A Si monovacancy in CdAg2SiS4 [Pmn21, orthorhombic] was studied in r2SCAN with HSE06 band edges (remark: further charges may be stable), where its E_ZPL (hole capture, initial charge -2) equals 1.25 eV, its structural relaxation energy after a defect of charge -2 captures a hole equals 0.29 eV, its mean phonon energy Eph for capture of a hole by the -2 charge state equals 17 meV, its lower bound on the Huang–Rhys factor S for hole capture in charge state -2 equals 17.3, its classical barrier height Eb for nonradiative h⁺ capture at q = -2 equals 0.79 eV and its PL band maximum ħω_max for radiative capture of a VBM hole in charge state -2 equals 0.96 eV.
N incorporated on the O sublattice in SnBi12O20 [I23, cubic] (site 8c at 0.39 0.39 0.39) was studied in r2SCAN with HSE06 band edges (remark: further charges may be stable), where its zero-phonon line (ZPL) for electron capture at q = 0 equals 2.36 eV, its relaxation energy E_rel (electron capture, initial charge 0) equals 0.76 eV, its avg. phonon energy (e⁻ capture at q = 0) equals 44 meV, its lower bound on the Huang–Rhys factor S for electron capture in charge state 0 equals 17.4, its classical barrier for nonradiative electron capture in the 0 charge state equals 0.85 eV and its emission maximum assuming radiative electron capture by a center of charge 0 equals 1.61 eV.
Within r2SCAN with HSE06 band edges, Mg incorporated on the Ga sublattice in ordered Ga0.25Al1.75O3 [R-3, rhombohedral] (remark: further charges may be stable) is found to have a zero-phonon line (ZPL) for electron capture at q = 0 of 5.88 eV, a relaxation energy E_rel (electron capture, initial charge 0) of 1.37 eV, an avg. phonon energy (e⁻ capture at q = 0) of 75 meV, a lower bound on the Huang–Rhys factor S for electron capture in charge state 0 of 18.2, a classical barrier for nonradiative electron capture in the 0 charge state of 3.71 eV and an emission maximum assuming radiative electron capture by a center of charge 0 of 4.51 eV.
Cl incorporated on the O sublattice in ordered Hf0.5Ti0.5O2 [P-1, triclinic] (site 2i at 0.22 0.08 0.88) was studied in r2SCAN with HSE06 band edges (remark: further charges may be stable), where its E_ZPL (hole capture, initial charge 0) equals 3.99 eV, its structural relaxation energy after a defect of charge 0 captures a hole equals 0.61 eV, its mean phonon energy Eph for capture of a hole by the 0 charge state equals 80 meV and its PL band maximum ħω_max for radiative capture of a VBM hole in charge state 0 equals 3.37 eV.